First-principles data

crystal & symmetry & functional & result \\
\hline
F7K3Mg2 & No. 139 & DFT (r2SCAN) & energy above hull 0.0 meV/atom; cohesive energy 4.48 eV/atom; density 2.99 g/cm³ \\
GeI4Sr4 & No. 12 & r2SCAN+rVV10 & energy above hull 0.0 meV/atom; cohesive energy 3.54 eV/atom; density 4.28 g/cm³; formation energy with spin-orbit coupling -1.562 eV/atom \\